## cubic YbPtSb [F-43m, cubic]
r²SCAN results
size of the spin moment per ytterbium atom with spin-orbit interaction included: 0.41 μ_B

## tetragonal TaMnFe<sub>2</sub>C [P4/mmm, tetragonal]
r²SCAN results
size of the spin moment per manganese atom with spin-orbit interaction included: 1.04 μ_B
size of the spin moment per iron atom with spin-orbit interaction included: 1.73 μ_B

## rhombohedral Mg<sub>2</sub>TaWO<sub>6</sub> [R3, rhombohedral]
r²SCAN+U results
size of the spin moment per tungsten atom with spin-orbit interaction included: 1.45 μ_B

## monoclinic Rb<sub>2</sub>ReI<sub>4</sub>Br<sub>2</sub> [C2/m, monoclinic]
r²SCAN+rVV10 results
size of the spin moment per rhenium atom with spin-orbit interaction included: 1.91 μ_B